Simulation summary

| compound | symmetry | case | functional | remark | result | observed |
|---|---|---|---|---|---|---|
| tetragonal AgCuHgSnS$_4$ | I$\bar{4}$, tetragonal | n-type carriers | r2SCAN + spin-orbit coupling | The undoped crystal's own electrons and holes change the coefficient by 10 μV/K or more up to 10¹⁸ per cm³ at 300 K, up to 10¹⁹ at 600 K and up to 10¹⁹ at 900 K, and the second set's often at heavier doping and lower temperature too. Those values hang on the gap, and on giving electrons and holes the same relaxation time. r2SCAN usually makes a gap too narrow. HSE06 gives these bands a gap of 0.72 eV | Seebeck coefficient at 900 K (doping 1e+18 per cm³) -56 μV/K; Seebeck coefficient at 900 K (doping 1e+19 per cm³) -74 μV/K; Seebeck coefficient at 900 K (doping 1e+20 per cm³) -84 μV/K | - |
| CeP5O14 | P1 | - | r2SCAN+U | - | energy above hull 7 meV/atom; density 3.13 g/cm³ | CeP5O14 (P21/c): density 3.5 g/cm³ |
| orthorhombic Ni$_5$O$_8$ | Imm2, orthorhombic | - | r2SCAN+U | without scattering by spins | lattice thermal conductivity along a at 300 K by the Boltzmann equation in r2SCAN+U 14.50 W/(m K); lattice thermal conductivity along b at 300 K by the Boltzmann equation in r2SCAN+U 8.57 W/(m K); lattice thermal conductivity along c at 300 K by the Boltzmann equation in r2SCAN+U 9.00 W/(m K); lattice thermal conductivity in its best direction at 300 K by the Boltzmann equation in r2SCAN+U 14.50 W/(m K); mean lattice thermal conductivity with one isotope of each element at 300 K by the Boltzmann equation in r2SCAN+U 10.83 W/(m K) | - |
| trigonal EuTc$_2$O$_8$ | P$\bar{3}$m1, trigonal | - | r2SCAN+rVV10 | - | colour CIELAB (L*) 47; colour CIELAB (a*) -6; colour CIELAB (b*) 4; colour CIELAB (C*) 7 | - |